{"compound": "KFe(SO4)2·H2O", "space_group": "P21/m", "method": "r2SCAN+U", "elastic stiffness constant C11 [GPa]": 49.6, "elastic stiffness constant C12 [GPa]": 26.8, "elastic stiffness constant C13 [GPa]": 13.7, "elastic stiffness constant C22 [GPa]": 146, "elastic stiffness constant C23 [GPa]": 19.2, "elastic stiffness constant C33 [GPa]": 44.9}
{"compound": "NiRe2O8", "space_group": "#12", "method": "r2SCAN+U+rVV10", "elastic stiffness constant C44 [GPa]": 35.0, "elastic stiffness constant C55 [GPa]": 19.5, "elastic stiffness constant C66 [GPa]": 32.3, "elastic stiffness constant C15 [GPa]": 2.7, "elastic stiffness constant C25 [GPa]": -11.2, "elastic stiffness constant C35 [GPa]": -6.1}
{"compound": "Y2GaSi", "space_group": "P21/m", "method": "r2SCAN", "elastic stiffness constant C46 [GPa]": 12.7}
{"compound": "Mo2IrB2", "space_group": "#58", "method": "r2SCAN", "elastic stiffness constant C11 [GPa]": 524, "elastic stiffness constant C12 [GPa]": 170, "elastic stiffness constant C13 [GPa]": 266, "elastic stiffness constant C22 [GPa]": 567, "elastic stiffness constant C23 [GPa]": 261, "elastic stiffness constant C33 [GPa]": 450}
{"compound": "C11H9ClN2", "space_group": "#2", "method": "r2SCAN+rVV10", "elastic stiffness constant C44 [GPa]": 8.3, "elastic stiffness constant C55 [GPa]": 6.1, "elastic stiffness constant C66 [GPa]": 3.1, "elastic stiffness constant C14 [GPa]": -1.2, "elastic stiffness constant C15 [GPa]": 0.1, "elastic stiffness constant C16 [GPa]": 1.0}
{"compound": "SrFeN2", "space_group": "#2", "method": "r2SCAN", "elastic stiffness constant C11 [GPa]": 136, "elastic stiffness constant C12 [GPa]": 47.8, "elastic stiffness constant C13 [GPa]": 55.3, "elastic stiffness constant C22 [GPa]": 138, "elastic stiffness constant C23 [GPa]": 77.2, "elastic stiffness constant C33 [GPa]": 189}
{"compound": "MnAgZn3", "space_group": "#63", "method": "r2SCAN", "elastic stiffness constant C44 [GPa]": 59.5, "elastic stiffness constant C55 [GPa]": 48.8, "elastic stiffness constant C66 [GPa]": 38.5}
{"compound": "CaAg2Au4Ge", "space_group": "#166", "method": "r2SCAN", "remark": "elastically unstable", "elastic stiffness constant C11 [GPa]": 123, "elastic stiffness constant C12 [GPa]": 86.5, "elastic stiffness constant C13 [GPa]": 68.1, "elastic stiffness constant C33 [GPa]": 142, "elastic stiffness constant C44 [GPa]": -4.4, "elastic stiffness constant C14 [GPa]": -2.0}
{"compound": "Sc5Ru4Ga", "space_group": "P4/mmm", "method": "r2SCAN", "elastic stiffness constant C11 [GPa]": 243, "elastic stiffness constant C12 [GPa]": 80.0, "elastic stiffness constant C13 [GPa]": 87.7, "elastic stiffness constant C33 [GPa]": 198, "elastic stiffness constant C44 [GPa]": 49.9, "elastic stiffness constant C66 [GPa]": 53.7}
{"compound": "Na9U3Si4O20F2", "space_group": "#10", "method": "r2SCAN+U", "elastic stiffness constant C11 [GPa]": 144, "elastic stiffness constant C12 [GPa]": 70.1, "elastic stiffness constant C13 [GPa]": 26.4, "elastic stiffness constant C22 [GPa]": 151, "elastic stiffness constant C23 [GPa]": 29.4, "elastic stiffness constant C33 [GPa]": 111}
{"compound": "CaFeV(P2O7)2", "space_group": "P1", "method": "r2SCAN+U", "elastic stiffness constant C44 [GPa]": 55.8, "elastic stiffness constant C55 [GPa]": 33.5, "elastic stiffness constant C66 [GPa]": 30.9, "elastic stiffness constant C14 [GPa]": -1.4, "elastic stiffness constant C15 [GPa]": -1.0, "elastic stiffness constant C16 [GPa]": 15.5}
{"compound": "ScNiRh2B", "space_group": "P4/mmm", "method": "r2SCAN", "elastic stiffness constant C11 [GPa]": 397, "elastic stiffness constant C12 [GPa]": 126, "elastic stiffness constant C13 [GPa]": 107, "elastic stiffness constant C33 [GPa]": 360, "elastic stiffness constant C44 [GPa]": 65.6, "elastic stiffness constant C66 [GPa]": 87.0}